Computed values

Calculations on Y2CoAl3 (P6_3/mmc, no. 194) with DFT (r2SCAN) yield an elastic stiffness constant C11 of 175 GPa, an elastic stiffness constant C12 of 49.5 GPa, an elastic stiffness constant C13 of 42.2 GPa, an elastic stiffness constant C33 of 166 GPa and an elastic stiffness constant C44 of 55.7 GPa.